Computed values

Compound; Symmetry; Theory; Result
MgSiSeS₂; Cmc2₁; rev-vdW-DF2; cell volume V (Z = 4) 434.4 Å³
Sb2S3; Pnma; r²SCAN+rVV10; cell volume V (Z = 8) 988.4 Å³
IrCu₂Zn₅; I4/mmm; r2SCAN; cell volume V (16 atoms) 208.2 Å³
Fe₃Co₂Ni₇; Pmm2; EAM (force field); "cell volume V 133.6 Å³; number of formula units Z 1"
Ba2Al7Ge; P-4m2; r²SCAN+SOC; cell volume V (10 atoms) 236.2 Å³
ZrPt₂Zn; Fm-3m; r2SCAN; cell volume V (Z = 4) 265.0 Å³
ZrSiO4; Cmmm; revTPSS; "cell volume V 125.1 Å³; number of formula units Z 2; volume per atom 10.43 Å³"
YGaO3; C2/m; SevenNet-l3i5 (machine-learned potential); "cell volume V 259.3 Å³; number of atoms in the cell 20"
In4N3Sb; P3m1; r2SCAN; "cell volume V (Z = 1) 161.2 Å³; volume per atom 20.15 Å³"
SnSi₄C₂Ge₃; Cm; PET-OMAD-S (machine-learned potential); cell volume V (20 atoms) 346.7 Å³
Mg2RhP; P63/mmc; r2SCAN; "cell volume V (Z = 2) 126.4 Å³; volume per atom 15.80 Å³"
MgMnRhPt; F-43m; PBEsol; "cell volume V 227.8 Å³; number of formula units Z 4; volume per atom 14.24 Å³"